Simulation summary

DFT-r2SCAN gives NiScC2 in No. 129 a plasma energy ħω_p of 3.94 eV, a √⟨v_F²⟩ of 3.70 ×10⁵ m/s, a ρ0 × λ of 13.3 ×10⁻¹⁶ Ω m², a lowest plasma frequency ωp of 3.92 eV, a max. plasma freq. of 3.97 eV and a ρλ product along the best axis of 12.2 ×10⁻¹⁶ Ω m².
DFT-r2SCAN predicts that AuPtMg in No. 63 has a plasma energy ħω_p of 5.84 eV, a √⟨v_F²⟩ of 8.46 ×10⁵ m/s, a ρ0 × λ of 12.6 ×10⁻¹⁶ Ω m², a lowest plasma frequency ωp of 5.27 eV, a max. plasma freq. of 6.26 eV and a ρλ product along the best axis of 11.5 ×10⁻¹⁶ Ω m².
DFT-r2SCAN gives Ga2Pt3Pd2 in No. 12 a plasma energy ħω_p of 4.82 eV, a √⟨v_F²⟩ of 5.52 ×10⁵ m/s, a ρ0 × λ of 12.8 ×10⁻¹⁶ Ω m², a lowest plasma frequency ωp of 4.42 eV, a max. plasma freq. of 5.12 eV and a ρλ product along the best axis of 11.7 ×10⁻¹⁶ Ω m².
DFT-r2SCAN gives Sn3In3Mg2 in No. 47 a plasma energy ħω_p of 7.88 eV, a √⟨v_F²⟩ of 12.1 ×10⁵ m/s, a ρ0 × λ of 10.1 ×10⁻¹⁶ Ω m², a lowest plasma frequency ωp of 7.42 eV, a max. plasma freq. of 8.37 eV and a ρλ product along the best axis of 8.93 ×10⁻¹⁶ Ω m².
DFT-r2SCAN predicts that SnAuF in No. 5 has a plasma energy ħω_p of 3.85 eV, a √⟨v_F²⟩ of 7.46 ×10⁵ m/s, a ρ0 × λ of 27.5 ×10⁻¹⁶ Ω m², a lowest plasma frequency ωp of 2.76 eV, a max. plasma freq. of 4.31 eV and a ρλ product along the best axis of 23.9 ×10⁻¹⁶ Ω m².
DFT-r2SCAN gives ZnAuAg2Mg2Sc2 in No. 115 a plasma energy ħω_p of 4.99 eV, a √⟨v_F²⟩ of 5.58 ×10⁵ m/s, a ρ0 × λ of 11.9 ×10⁻¹⁶ Ω m², a lowest plasma frequency ωp of 4.89 eV, a max. plasma freq. of 5.04 eV and a ρλ product along the best axis of 11.6 ×10⁻¹⁶ Ω m².
DFT-r2SCAN gives AgPtCa4 in No. 123 a plasma energy ħω_p of 3.50 eV, a √⟨v_F²⟩ of 5.71 ×10⁵ m/s, a ρ0 × λ of 23.5 ×10⁻¹⁶ Ω m², a lowest plasma frequency ωp of 3.42 eV, a max. plasma freq. of 3.64 eV and a ρλ product along the best axis of 21.9 ×10⁻¹⁶ Ω m².
DFT-r2SCAN predicts that GaZn2Ti in No. 123 has a plasma energy ħω_p of 4.80 eV, a √⟨v_F²⟩ of 6.10 ×10⁵ m/s, a ρ0 × λ of 14.2 ×10⁻¹⁶ Ω m², a lowest plasma frequency ωp of 4.36 eV, a max. plasma freq. of 5.00 eV and a ρλ product along the best axis of 13.1 ×10⁻¹⁶ Ω m².
DFT-r2SCAN predicts that InZr3N in No. 47 has a plasma energy ħω_p of 3.34 eV, a √⟨v_F²⟩ of 3.47 ×10⁵ m/s, a ρ0 × λ of 16.6 ×10⁻¹⁶ Ω m², a lowest plasma frequency ωp of 2.60 eV, a max. plasma freq. of 4.38 eV and a ρλ product along the best axis of 10.9 ×10⁻¹⁶ Ω m².
DFT-r2SCAN gives VTaGe in No. 129 a plasma energy ħω_p of 3.48 eV, a √⟨v_F²⟩ of 3.93 ×10⁵ m/s, a ρ0 × λ of 17.0 ×10⁻¹⁶ Ω m², a lowest plasma frequency ωp of 3.35 eV, a max. plasma freq. of 3.74 eV and a ρλ product along the best axis of 15.5 ×10⁻¹⁶ Ω m².
DFT-r2SCAN predicts that ZnAgCaSr in No. 216 has a plasma energy ħω_p of 5.32 eV, a √⟨v_F²⟩ of 6.05 ×10⁵ m/s and a ρ0 × λ of 11.7 ×10⁻¹⁶ Ω m².
DFT-r2SCAN predicts that L10 manganese aluminum has a plasma energy ħω_p of 4.14 eV, a √⟨v_F²⟩ of 5.04 ×10⁵ m/s, a ρ0 × λ of 15.3 ×10⁻¹⁶ Ω m², a lowest plasma frequency ωp of 3.30 eV, a max. plasma freq. of 5.44 eV and a ρλ product along the best axis of 9.35 ×10⁻¹⁶ Ω m².
DFT-r2SCAN predicts that Cu3Pt2Pd2 in No. 12 has a plasma energy ħω_p of 4.25 eV, a √⟨v_F²⟩ of 3.42 ×10⁵ m/s, a ρ0 × λ of 11.1 ×10⁻¹⁶ Ω m², a lowest plasma frequency ωp of 3.82 eV, a max. plasma freq. of 4.47 eV and a ρλ product along the best axis of 9.10 ×10⁻¹⁶ Ω m².
DFT-r2SCAN predicts that Al3Fe3Mn2 in No. 71 has a plasma energy ħω_p of 2.24 eV, a √⟨v_F²⟩ of 2.26 ×10⁵ m/s, a ρ0 × λ of 24.3 ×10⁻¹⁶ Ω m², a lowest plasma frequency ωp of 1.63 eV, a max. plasma freq. of 2.91 eV and a ρλ product along the best axis of 15.3 ×10⁻¹⁶ Ω m².
DFT-r2SCAN gives AuCa5 in No. 62 a plasma energy ħω_p of 2.29 eV, a √⟨v_F²⟩ of 2.74 ×10⁵ m/s, a ρ0 × λ of 27.9 ×10⁻¹⁶ Ω m², a lowest plasma frequency ωp of 2.18 eV, a max. plasma freq. of 2.37 eV and a ρλ product along the best axis of 25.3 ×10⁻¹⁶ Ω m².
DFT-r2SCAN gives Ag16Ba6N in No. 229 a plasma energy ħω_p of 3.21 eV, a √⟨v_F²⟩ of 6.35 ×10⁵ m/s and a ρ0 × λ of 31.4 ×10⁻¹⁶ Ω m².
DFT-r2SCAN predicts that Al3Hf3C5 in No. 194 has a plasma energy ħω_p of 3.63 eV, a √⟨v_F²⟩ of 8.84 ×10⁵ m/s, a ρ0 × λ of 33.1 ×10⁻¹⁶ Ω m², a lowest plasma frequency ωp of 0.48 eV, a max. plasma freq. of 4.43 eV and a ρλ product along the best axis of 22.2 ×10⁻¹⁶ Ω m².
DFT-r2SCAN predicts that Cr4Mo in No. 87 has a plasma energy ħω_p of 3.36 eV, a √⟨v_F²⟩ of 5.08 ×10⁵ m/s, a ρ0 × λ of 22.9 ×10⁻¹⁶ Ω m², a lowest plasma frequency ωp of 3.18 eV, a max. plasma freq. of 3.69 eV and a ρλ product along the best axis of 19.2 ×10⁻¹⁶ Ω m².
DFT-r2SCAN gives PdIrSb in No. 11 a plasma energy ħω_p of 3.05 eV, a √⟨v_F²⟩ of 5.68 ×10⁵ m/s, a ρ0 × λ of 31.1 ×10⁻¹⁶ Ω m², a lowest plasma frequency ωp of 2.89 eV, a max. plasma freq. of 3.22 eV and a ρλ product along the best axis of 28.2 ×10⁻¹⁶ Ω m².
DFT-r2SCAN gives LaAl in Cmcm a plasma energy ħω_p of 2.52 eV, a √⟨v_F²⟩ of 4.38 ×10⁵ m/s, a ρ0 × λ of 35.6 ×10⁻¹⁶ Ω m², a lowest plasma frequency ωp of 1.92 eV, a max. plasma freq. of 2.99 eV and a ρλ product along the best axis of 26.0 ×10⁻¹⁶ Ω m².
DFT-r2SCAN predicts that Mg2ZrIn4Sn in I4/mmm has a plasma energy ħω_p of 5.51 eV, a √⟨v_F²⟩ of 7.47 ×10⁵ m/s, a ρ0 × λ of 13.1 ×10⁻¹⁶ Ω m², a lowest plasma frequency ωp of 5.08 eV, a max. plasma freq. of 6.29 eV and a ρλ product along the best axis of 10.3 ×10⁻¹⁶ Ω m².
DFT-r2SCAN gives Zr2Mo3Co in R-3m a plasma energy ħω_p of 3.31 eV, a √⟨v_F²⟩ of 2.98 ×10⁵ m/s, a ρ0 × λ of 14.5 ×10⁻¹⁶ Ω m², a lowest plasma frequency ωp of 2.24 eV, a max. plasma freq. of 3.73 eV and a ρλ product along the best axis of 11.7 ×10⁻¹⁶ Ω m².
DFT-r2SCAN gives TiNdGe in No. 129 a plasma energy ħω_p of 2.92 eV, a √⟨v_F²⟩ of 3.10 ×10⁵ m/s, a ρ0 × λ of 20.2 ×10⁻¹⁶ Ω m², a lowest plasma frequency ωp of 2.36 eV, a max. plasma freq. of 3.16 eV and a ρλ product along the best axis of 18.8 ×10⁻¹⁶ Ω m².
DFT-r2SCAN predicts that RhU2Si3 in No. 191 has a plasma energy ħω_p of 1.46 eV, a √⟨v_F²⟩ of 1.28 ×10⁵ m/s, a ρ0 × λ of 32.9 ×10⁻¹⁶ Ω m², a lowest plasma frequency ωp of 1.44 eV, a max. plasma freq. of 1.50 eV and a ρλ product along the best axis of 31.8 ×10⁻¹⁶ Ω m².
DFT-r2SCAN gives Os2U in No. 194 a plasma energy ħω_p of 2.99 eV, a √⟨v_F²⟩ of 2.31 ×10⁵ m/s, a ρ0 × λ of 14.1 ×10⁻¹⁶ Ω m², a lowest plasma frequency ωp of 2.28 eV, a max. plasma freq. of 4.06 eV and a ρλ product along the best axis of 8.32 ×10⁻¹⁶ Ω m².
r2SCAN+rVV10 gives TaZrSe4 in No. 10 a plasma energy ħω_p of 3.40 eV, a √⟨v_F²⟩ of 5.44 ×10⁵ m/s, a ρ0 × λ of 23.7 ×10⁻¹⁶ Ω m², a lowest plasma frequency ωp of 1.13 eV, a max. plasma freq. of 4.33 eV and a ρλ product along the best axis of 15.0 ×10⁻¹⁶ Ω m².
DFT-r2SCAN gives Sc8PdAu2 in C2/m a plasma energy ħω_p of 1.07 eV, a √⟨v_F²⟩ of 1.53 ×10⁵ m/s, a ρ0 × λ of 71.8 ×10⁻¹⁶ Ω m², a lowest plasma frequency ωp of 0.84 eV, a max. plasma freq. of 1.17 eV and a ρλ product along the best axis of 62.1 ×10⁻¹⁶ Ω m².
DFT-r2SCAN predicts that RhTaGe in No. 62 has a plasma energy ħω_p of 1.49 eV, a √⟨v_F²⟩ of 2.72 ×10⁵ m/s, a ρ0 × λ of 64.7 ×10⁻¹⁶ Ω m², a lowest plasma frequency ωp of 1.33 eV, a max. plasma freq. of 1.66 eV and a ρλ product along the best axis of 54.8 ×10⁻¹⁶ Ω m².
DFT-r2SCAN gives NiRh5 in Pmmm a plasma energy ħω_p of 5.24 eV, a √⟨v_F²⟩ of 3.40 ×10⁵ m/s, a ρ0 × λ of 6.71 ×10⁻¹⁶ Ω m², a lowest plasma frequency ωp of 3.88 eV, a max. plasma freq. of 6.75 eV and a ρλ product along the best axis of 4.51 ×10⁻¹⁶ Ω m².
r2SCAN+U gives Pu2Rb3Br8 in No. 12 a plasma energy ħω_p of 0.26 eV, a √⟨v_F²⟩ of 0.33 ×10⁵ m/s, a ρ0 × λ of 331 ×10⁻¹⁶ Ω m², a lowest plasma frequency ωp of 0.02 eV, a max. plasma freq. of 0.45 eV and a ρλ product along the best axis of 118 ×10⁻¹⁶ Ω m².
DFT-r2SCAN gives InPd5Sc2 in No. 55 a plasma energy ħω_p of 2.56 eV, a √⟨v_F²⟩ of 2.48 ×10⁵ m/s, a ρ0 × λ of 21.2 ×10⁻¹⁶ Ω m², a lowest plasma frequency ωp of 2.24 eV, a max. plasma freq. of 2.71 eV and a ρλ product along the best axis of 18.1 ×10⁻¹⁶ Ω m².
DFT-r2SCAN predicts that Tl2Mg6Ba in No. 123 has a plasma energy ħω_p of 5.08 eV, a √⟨v_F²⟩ of 8.05 ×10⁵ m/s, a ρ0 × λ of 16.3 ×10⁻¹⁶ Ω m², a lowest plasma frequency ωp of 5.06 eV, a max. plasma freq. of 5.12 eV and a ρλ product along the best axis of 15.8 ×10⁻¹⁶ Ω m².